Computed values

Within DFT (r2SCAN), Bi3Ga5O12 [Ia-3d, #230] is found to have a volume of the unit cell of 1970 Å³, a number of atoms in the cell of 160 and a volume per atom of 12.31 Å³.
CsBiTe [P4/nmm] was studied in r2SCAN+rVV10, where its volume of the unit cell (6 atoms) equals 249.8 Å³ and its volume per atom equals 41.64 Å³.
Within DFT (r2SCAN), HgZnSeTe [P3m1, #156] is found to have a volume of the unit cell (8 atoms) of 232.9 Å³.
Sr5Ni14B10 [Fmmm, #69] was studied in DFT (PBE), where its volume of the unit cell (Z = 4) equals 1404 Å³.
Cu was studied in PBE+D3(BJ), where its volume of the unit cell (4 atoms) equals 45.30 Å³.
CsRbHOCl [P1] was studied in r2SCAN+D3(BJ), where its volume of the unit cell (Z = 1) equals 133.0 Å³.
Within r2SCAN+rVV10, Cs2(N3)Br [I4/mmm, #139] is found to have a volume of the unit cell of 329.9 Å³, a number of atoms in the cell of 12 and a volume per atom of 27.49 Å³.
GaBPSb [P3m1, #156] was studied in DFT (LDA), where its volume of the unit cell equals 74.46 Å³, its number of formula units Z equals 1 and its volume per atom equals 18.62 Å³.
Mn3O4 [I41/amd, #141] was studied in HSE06+D3 (remark: D3 may have made this false), where its volume of the unit cell equals 307.4 Å³ and its number of atoms in the cell equals 28.
Ti6Zn2As [P-62m, #189] was studied in OFR2, where its volume of the unit cell equals 143.9 Å³ and its number of atoms in the cell equals 9.
Na2Pb5Cl12 [C2/m, #12] was studied in r2SCAN+rVV10, where its volume of the unit cell equals 1068 Å³, its number of atoms in the cell equals 38 and its volume per atom equals 28.11 Å³.
La2Zn2Al4SiGe [Amm2] was studied in optB88-vdW, where its volume of the unit cell equals 398.8 Å³ and its number of formula units Z equals 2.